[r2SCAN+U and HSE06] BiFe2InO6 [R3]: strongest infrared line = 282 cm-1, strongest infrared line's intensity = 3866 km/mol, total infrared intensity = 10840 km/mol, highest polar longitudinal frequency = 657 cm-1
[DFT-r2SCAN] BiIrSe [P213]: strongest infrared line = 156 cm-1, strongest infrared line's intensity = 218 km/mol, total infrared intensity = 523 km/mol, highest polar longitudinal frequency = 215 cm-1
[r2SCAN+U and HSE06] AsCoHO5Sr [P212121]: strongest infrared line = 3514 cm-1, strongest infrared line's intensity = 1060 km/mol, total infrared intensity = 5385 km/mol, highest polar longitudinal frequency = 3537 cm-1
[r2SCAN+rVV10 and r2SCAN] AgBaSeTe2Y [Cmcm]: strongest infrared line = 125 cm-1, strongest infrared line's intensity = 363 km/mol, total infrared intensity = 1207 km/mol, highest polar longitudinal frequency = 192 cm-1
[DFT-r2SCAN] rooseveltite (AsBiO4): strongest infrared line = 835 cm-1, strongest infrared line's intensity = 633 km/mol, total infrared intensity = 5123 km/mol, highest polar longitudinal frequency = 899 cm-1
[r2SCAN+rVV10 and r2SCAN] S4SeTe2Y4 [C2/m]: strongest infrared line = 254 cm-1, strongest infrared line's intensity = 1652 km/mol, total infrared intensity = 4882 km/mol, highest polar longitudinal frequency = 325 cm-1
[DFT-r2SCAN] BaH2O10V2Zn3 [R-3m]: strongest infrared line = 3031 cm-1, strongest infrared line's intensity = 8917 km/mol, total infrared intensity = 20291 km/mol, highest polar longitudinal frequency = 3123 cm-1
[r2SCAN+U and HSE06] MnO2Rb [P-1]: strongest infrared line = 470 cm-1, strongest infrared line's intensity = 739 km/mol, total infrared intensity = 2054 km/mol, highest polar longitudinal frequency = 693 cm-1
[DFT-r2SCAN] NaCaAlF6 [P321]: strongest infrared line = 571 cm-1, strongest infrared line's intensity = 784 km/mol, total infrared intensity = 2415 km/mol, highest polar longitudinal frequency = 675 cm-1
[DFT-r2SCAN] NaCuO2 [C2/m]: strongest infrared line = 603 cm-1, strongest infrared line's intensity = 1168 km/mol, total infrared intensity = 1625 km/mol, highest polar longitudinal frequency = 723 cm-1
[DFT-r2SCAN] O4PbSiSr [P212121]: strongest infrared line = 868 cm-1, strongest infrared line's intensity = 1213 km/mol, total infrared intensity = 5219 km/mol, highest polar longitudinal frequency = 971 cm-1
[DFT-r2SCAN] CaF5Ga [C2/c]: strongest infrared line = 581 cm-1, strongest infrared line's intensity = 435 km/mol, total infrared intensity = 1880 km/mol, highest polar longitudinal frequency = 681 cm-1
[DFT-r2SCAN] InS5Sr2Y [Cmc21]: strongest infrared line = 192 cm-1, strongest infrared line's intensity = 660 km/mol, total infrared intensity = 3860 km/mol, highest polar longitudinal frequency = 370 cm-1
[DFT-r2SCAN] Ag2AuPS4 [Fmm2]: strongest infrared line = 563 cm-1, strongest infrared line's intensity = 836 km/mol, total infrared intensity = 2407 km/mol, highest polar longitudinal frequency = 595 cm-1
[DFT-r2SCAN] La6UO12 [R-3]: strongest infrared line = 303 cm-1, strongest infrared line's intensity = 4493 km/mol, total infrared intensity = 18322 km/mol, highest polar longitudinal frequency = 611 cm-1
[DFT-r2SCAN] BaCa2O8V2 [R-3]: strongest infrared line = 770 cm-1, strongest infrared line's intensity = 4446 km/mol, total infrared intensity = 9307 km/mol, highest polar longitudinal frequency = 936 cm-1